First-principles data

## Be2SnSiSbAs3 (P2221)
r²SCAN+rVV10 results
unit cell volume: 348.5 Å³
number of atoms in the cell: 16